First-principles data

r²SCAN+rVV10 gives triclinic C28H24Cl2CuN16O8 (space group P-1, triclinic) a conventional cell volume of 786.8 Å³ and a number of atoms in the cell of 79.
MS-B86bl gives Zr6CBi (space group R-3) a unit cell volume (hexagonal axes, Z = 3) of 513.1 Å³ and a volume per atom of 21.38 Å³.
r²SCAN+SOC gives trigonal beryllium mercury zinc sulfide Be3Hg2ZnS6 (space group P3m1, trigonal) a cell volume of 223.8 Å³ and a number of atoms in the cell of 12.
DFT (r2SCAN) gives tetragonal CrNa2PN4 (space group I-4, tetragonal) a unit cell volume of 194.1 Å³ and a number of formula units Z of 2.
r²SCAN+rVV10 gives CeSnOSe2 (space group P4/nmm) a cell volume V (10 atoms) of 224.7 Å³.
PBE0 predicts that Cs2AgBiBr6 (space group Fm-3m) has a unit cell volume of 1485 Å³ and a number of atoms in the cell of 40.
rev-vdW-DF2 gives A15 IrV3 a volume of the conventional unit cell of 107.5 Å³ and a number of formula units Z of 2.
HISS+SOC gives trigonal barium cadmium nitride BaCd2N2 (space group P-3m1, trigonal) a unit-cell volume (5 atoms) of 87.45 Å³.